## Ti2V2C3N(11-20) slab (space group R-3m), 5.9 Å thin film
hybrid DFT (HSE06) results
WF: 4.0 eV

## LaPt4Ge12(110) slab (space group Im-3), Ge-terminated, with 2 Ge beneath
DFT (r2SCAN) results
WF: 4.2 eV

## Y2CoB10(100) slab (space group Pbam), B-terminated, with B and YB2 beneath
DFT (r2SCAN) results
WF: 4.4 eV

## NiIrO4(101) slab (space group I41md), terminated by half a plane of Ni, with O beneath
DFT (r2SCAN) results
WF: 5.6 eV

## IrNiCuAl(110) slab (space group F-43m), 6.2 Å thin film
DFT (r2SCAN) results
remark: doubtful: the cell's symmetry or starting geometry may have kept it from a lower structure
WF: 5.0 eV

## YbCd2Sb2(10-10) slab (space group P-3m1), terminated by Cd (out of CdSb), with Sb (out of CdSb) and Yb beneath
r2SCAN+rVV10 results
WF: 4.3 eV

## NbMo4(40-1) slab (space group C2/m), NbMo4-terminated, with NbMo4 beneath
DFT (r2SCAN) results
WF: 4.5 eV

## CePt4In(110) slab (space group F-43m), terminated by 2 Pt, with CePt2In beneath
DFT (r2SCAN) results
WF: 4.3 eV

## La3Pt2NiSn3(10-10) slab (space group P-62m), 19.7 Å thin film
BEEF-vdW results
WF: 3.1 eV

## Hf6C5O (space group C2/m), (131) surface, ending in Hf6C5O over Hf6C5O
DFT (r2SCAN) results
WF: 3.1 eV

## CrNb3S6 (space group P6322), (10-10) surface, ending in CrNb2S4 over CrNb2S4
DFT (r2SCAN) results
WF: 4.3 eV

## Ti4TaN5 (space group I4/m), (001) surface
DFT (r2SCAN) results
WF: 2.8 eV

## Ba8AgN2(001) slab (space group C2/m), terminated by half a plane of Ag, with 3 Ba beneath
r2SCAN+rVV10 results
WF: 2.5 eV

## NiPd3Si4(011) slab (space group P21/m), non-spin-polarized
DFT (r2SCAN) results
WF: 4.8 eV

## Pd6Ge2As(10-10) slab (space group P-62m), 5.9 Å thin film
rev-vdW-DF2 results
WF: 4.7 eV

## CeIr2 (space group Fd-3m), (111) surface, ending in half a plane of Ir over Ce
DFT (r2SCAN) results
WF: 3.0 eV

## Ag2Au7Al3O6 (space group C2/m), (10-1) surface
DFT (r2SCAN) results
WF: 5.2 eV

## B2 FeRh (space group Pm-3m), (211) surface
DFT (r2SCAN) results
WF: 4.3 eV

## Zr3Ga2(301) slab (space group P4/mbm)
DFT (r2SCAN) results
WF: 4.0 eV

## ordered WSi1.5Ge0.5(010) slab (space group Amm2), 9.1 Å thin film
DFT (r2SCAN) results
WF: 4.4 eV

## Ti2In(001) slab (space group Cmcm), 12.0 Å thin film
hybrid DFT (HSE06) results
WF: 4.4 eV